| Compound | Space group | Case | Functional | Theoretical energy band gap [eV] | experiment |
|---|---|---|---|---|---|
| rhombohedral IrPt4 | R-3m | - | r²SCAN | 0.00 | - |
| Sc5AsP3 | Cm | - | HSE | 0.00 | - |
| monoclinic BaIn4I6 | Cm | - | r2SCAN+rVV10 | 1.72 | - |
| nevskite (bismuth monoselenide) | - | - | rev-vdW-DF2 | 0.00 | - |
| orthorhombic GaSnON | Pca2_1 | - | HSE | 2.70 | - |
| Te2O5 | P21 | - | HSE | 3.25 | - |
| double perovskite strontium aluminum niobate | - | +1% isotropic strain within the (110) plane | LDA (VWN) | 2.91 | - |
| monoclinic Pb8MnFe2F24 | P2_1/c | - | HSE | 2.83 | - |
| Ba2HfZrO6 | P4/mmm | - | DD-RSH-CAM | 5.93 | - |
| AgAlGeSe4 | I-4 | - | HSE | 2.41 | AgAlGeSe4 (phase not stated): optical gap = 2.02 eV (298 K) |
| monoclinic SrCa(O2)(OH)2 | C2/m | - | HSE | 4.48 | - |
| rhombohedral Rb6Au3O | R-3 | - | r²SCAN | 0.00 | - |